Computed values

tetragonal MoPt6Cu (space group P4/mmm)
functional: r2SCAN
color coordinate L*: 89
CIELAB a*: -1
b*: 2
C*ab: 2

monoclinic Mg2MnNbN4 (space group P2/m)
functional: r2SCAN
color coordinate L*: 62
CIELAB a*: -2
b*: -7
C*ab: 7

ZrCuZn (space group P-6m2)
functional: r2SCAN
color coordinate L*: 84
CIELAB a*: -1
b*: 9
C*ab: 9

orthorhombic MnCu4Al (space group Cmmm)
functional: r2SCAN
color coordinate L*: 77
CIELAB a*: 3
b*: 4
C*ab: 6

Ca3Ir2Cu2Si4 (space group Immm)
functional: r2SCAN
color coordinate L*: 77
CIELAB a*: -1
b*: 8
C*ab: 8

tetragonal Zr3Ru2Ag (space group P4/mmm)
functional: r2SCAN
color coordinate L*: 77
CIELAB a*: 2
b*: 6
C*ab: 6

monoclinic TaAl (space group P21/m)
functional: r2SCAN
color coordinate L*: 76
CIELAB a*: 2
b*: 1
C*ab: 2

LaMgZn17 (space group R3m)
functional: r2SCAN
color coordinate L*: 89
CIELAB a*: -1
b*: -1
C*ab: 1

tetragonal SrTiAsF (space group P4/nmm)
functional: r2SCAN
color coordinate L*: 63
CIELAB a*: -1
b*: 2
C*ab: 2

La6RuZn5 (space group Immm)
functional: r2SCAN
color coordinate L*: 82
CIELAB a*: -3
b*: 2
C*ab: 3

tetragonal Hf4TaRu5 (space group P4/mmm)
functional: r2SCAN
color coordinate L*: 76
CIELAB a*: 1
b*: 0.00
C*ab: 1

tetragonal La2PdPt4Al3 (space group P-4m2)
functional: r2SCAN
color coordinate L*: 76
CIELAB a*: 7
b*: 1
C*ab: 8